First-principles data

[r2SCAN+rVV10] CdTe(110) grown on cubic CdS(110): work of separation per unit area = 0.29 J/m^2, minimum interfacial distance = 2.56 Å, interfacial dipole energy = -0.34 eV
[r2SCAN+rVV10] Au(111) grown on Al2Ge2O7(11-1) (remark: this method failed a lab check: work of separation): work of separation per unit area = 0.53 J/m^2
[r2SCAN+rVV10] SiS2(010) grown on PbBi2S4(001): work of separation per unit area = 0.221 J/m^2, minimum interfacial distance = 3.39 Å, interfacial dipole energy = -0.202 eV
[r2SCAN+rVV10] YIr2(111) grown on RuB2(100): work of separation per unit area = 4.08 J/m^2, minimum interfacial distance = 2.03 Å, CPD = -1.28 eV
[r2SCAN+rVV10] Im-3m Ta(110) on Pnma NiSi(011), fit 4: work of separation per unit area = 4.04 J/m^2, minimum interfacial distance = 2.42 Å, CPD = 0.199 eV
[r2SCAN+rVV10] Imm2 Cu2GeTe3(101) on R-3m Ge4As2Te7(0001) (remark: this method failed a lab check: work of separation): work of separation per unit area = 0.53 J/m^2
[r2SCAN+rVV10] Pr(0001) grown on Cu3Al(001): work of separation per unit area = 2.55 J/m^2, minimum interfacial distance = 2.73 Å, CPD = -1.50 eV
[r2SCAN+rVV10] Pm-3m MgPd(110) on Fm-3m Ir(110): work of separation per unit area = 3.65 J/m^2, minimum interfacial distance = 2.58 Å, CPD = -0.873 eV